Simulation summary

When Zn3Cd2S3Te2 in R3m is calculated with DFT (r2SCAN), the volume of the conventional unit cell (hexagonal axes) is 760.1 Å³, the number of formula units Z is 3 and the volume per atom is 25.34 Å³.
When Zn2CdSSe2 in Cm is calculated with PET-OMAD-S (machine-learned potential), the volume of the conventional unit cell (12 atoms) is 275.6 Å³.
When Cu4Ce3Ge4 in Immm is calculated with DFT (r2SCAN), the volume of the conventional unit cell is 415.1 Å³ and the number of atoms in the cell is 22.
When CaNi2Zn4 in I4/mmm is calculated with DFT (r2SCAN), the volume of the conventional unit cell is 202.9 Å³, the number of atoms in the cell is 14 and the volume per atom is 14.49 Å³.
When InCdRbBr6 in P312 is calculated with DFT (PBEsol), the volume of the conventional unit cell (9 atoms) is 324.9 Å³.
When In2Co in Fddd is calculated with MACE-MPA-0 (machine-learned potential), the volume of the conventional unit cell is 884.7 Å³, the number of formula units Z is 16 and the volume per atom is 18.43 Å³.
We ran DFT (r2SCAN) on tantalum dihydride in P63mc and found that its volume of the conventional unit cell is 91.80 Å³, its number of atoms in the cell is 12 and its volume per atom is 7.650 Å³.
We ran r2SCAN+U on TcUCr2O8 in Cmmm and found that its volume of the conventional unit cell (Z = 2) is 268.6 Å³.
We ran DFT (r2SCAN) on Cd2Li14O9 in P-3 and found that its volume of the conventional unit cell (Z = 1) is 246.7 Å³.
We ran DFT (PBEsol) on CdZn3Se4 in P-43m and found that its volume of the conventional unit cell is 189.6 Å³ and its number of formula units Z is 1.
We ran DFT (PBEsol) on AlGaCdSe4 in I-4 and found that its volume of the conventional unit cell is 354.7 Å³, its number of atoms in the cell is 14 and its volume per atom is 25.34 Å³.
When Cd2PbS3 in Imm2 is calculated with MACE-MPA-0 (machine-learned potential), the volume of the conventional unit cell (Z = 2) is 350.8 Å³ and the volume per atom is 29.23 Å³.
We ran DFT (r2SCAN) on Sc2CdO4 in Fd-3m and found that its volume of the conventional unit cell is 735.9 Å³ and its number of atoms in the cell is 56.
We ran DFT (r2SCAN) on ordered Rb0.5Li0.5NdMo2O8 in C2/c and found that its volume of the conventional unit cell (96 atoms) is 1356 Å³ and its volume per atom is 14.13 Å³.
We ran DFT (r2SCAN) on HfSiCSn in P3m1 and found that its volume of the conventional unit cell is 75.05 Å³, its number of formula units Z is 1 and its volume per atom is 18.76 Å³.
We ran PET-MAD-S 1.6 (machine-learned potential) on Mo2WSi6 in C222 and found that its volume of the conventional unit cell is 238.7 Å³ and its number of atoms in the cell is 18.
When RbYW2O8 in P4/nnc is calculated with hybrid DFT (HSE06), the volume of the conventional unit cell (24 atoms) is 372.2 Å³ and the volume per atom is 15.51 Å³.
We ran DFT (r2SCAN) on GaAl4P5 in Imm2 and found that its volume of the conventional unit cell (20 atoms) is 410.1 Å³.
When Cu2Rb2SSe in Amm2 is calculated with MACE-MPA-0+D3(BJ) (machine-learned potential), the volume of the conventional unit cell is 364.4 Å³ and the number of formula units Z is 2.
When Bi4Ti3Ca in Fmmm is calculated with DFT (r2SCAN), the volume of the conventional unit cell is 1561 Å³, the number of atoms in the cell is 64 and the volume per atom is 24.39 Å³.
When Ti2SiSb in P63/mmc is calculated with DFT (r2SCAN), the volume of the conventional unit cell is 150.6 Å³, the number of formula units Z is 2 and the volume per atom is 18.83 Å³.
We ran MEAM (force field) on V2Pd5 in C2/c and found that its volume of the conventional unit cell (28 atoms) is 406.6 Å³.
We ran PET-OMat-S+D3(BJ) (machine-learned potential) on AuAlS2 in Ibam and found that its volume of the conventional unit cell is 333.6 Å³, its number of formula units Z is 4 and its volume per atom is 20.85 Å³.
We ran DFT (PBE) on CuO in P42/mmc and found that its volume of the conventional unit cell is 44.85 Å³, its number of formula units Z is 2 and its volume per atom is 11.21 Å³.
We ran MACE-MPA-0+D3(BJ) (machine-learned potential) on Mg2Pb2S3Se in R3m and found that its volume of the conventional unit cell (hexagonal axes) is 532.0 Å³ and its number of formula units Z is 3.
When WVS4 in Amm2 is calculated with r2SCAN+D3(BJ), the volume of the conventional unit cell is 214.7 Å³ and the number of formula units Z is 2.
We ran PET-OMat-S (machine-learned potential) on TiNiLa2O6 in P4/mmm and found that its volume of the conventional unit cell is 121.9 Å³, its number of atoms in the cell is 10 and its volume per atom is 12.19 Å³.
We ran rVV10 on SiB6 in Pm-3m and found that its volume of the conventional unit cell is 71.19 Å³ and its number of formula units Z is 1.
We ran DFT-LDA on Cd5STe4 in Imm2 and found that its volume of the conventional unit cell is 629.8 Å³ and its number of formula units Z is 2.
When AgY2O2 in Fmmm is calculated with MACE-MPA-0 (machine-learned potential), the volume of the conventional unit cell (Z = 4) is 373.3 Å³.
When AgLaSrSeTe2 in Cmcm is calculated with DFT (PBEsol), the volume of the conventional unit cell (Z = 4) is 704.2 Å³.
When In2PSb in P-4m2 is calculated with SevenNet-l3i5 (machine-learned potential), the volume of the conventional unit cell is 125.4 Å³ and the number of formula units Z is 1.